DFT results

## Mg3Hg4Si3S13 (P-43n)
r2SCAN+rVV10 results
unit-cell volume (Z = 2): 1190 Å³
volume per atom: 25.86 Å³

## Cu2GeSTe2 (Imm2, #44)
hybrid DFT (HSE06) results
volume of the unit cell: 287.6 Å³
number of formula units Z: 2

## Zr2SiN4 (Cc, #9)
SevenNet-0 (machine-learned potential) results
cell volume (Z = 4): 344.1 Å³

## antiperovskite Ce3InN
DFT (PBE) results
volume of the conventional unit cell: 120.2 Å³
number of atoms in the cell: 5

## MgIn2SnO6 (P-6m2, #187)
SG4 results
unit cell volume (Z = 1): 126.7 Å³

## W3Co2Al3 (P-62m, #189)
DFT (PBEsol) results
conventional cell volume (Z = 1): 113.0 Å³

## CsCoC4O4 (I-4, #82)
DFT (r2SCAN) results
cell volume V: 371.0 Å³
number of atoms in the cell: 20

## CrFe3 (R-3m, #166)
MACE-MPA-0 (machine-learned potential) results
volume of the conventional unit cell (hexagonal axes): 139.9 Å³
number of formula units Z: 3

## Ga3Al2AsP4 (Imm2, #44)
hybrid DFT (HSE06) results
volume of the unit cell: 418.6 Å³
number of formula units Z: 2
volume per atom: 20.93 Å³

## InGaZnO4 (R3m)
DFT-LDA results
cell volume (hexagonal axes, 21 atoms): 237.2 Å³

## W4MoCAs4 (P3m1, #156)
DFT (PBE) results
conventional cell volume: 150.7 Å³
number of formula units Z: 1

## SnSi3 (Cm, #8)
SevenNet-0 (machine-learned potential) results
cell volume V: 374.1 Å³
number of atoms in the cell: 16
volume per atom: 23.38 Å³

## Cs3KMg2Cl8 (P-3m1, #164)
r2SCAN+rVV10 results
volume of the conventional unit cell: 468.2 Å³
number of formula units Z: 1

## L10 CoPt
DFT (r2SCAN) results
volume of the unit cell (Z = 1): 26.73 Å³

## Y8Si11 (Imm2)
DFT (PBEsol) results
unit cell volume (Z = 2): 753.5 Å³

## MgCuAs (I41md)
MACE-MPA-0 (machine-learned potential) results
conventional cell volume: 220.1 Å³
number of atoms in the cell: 12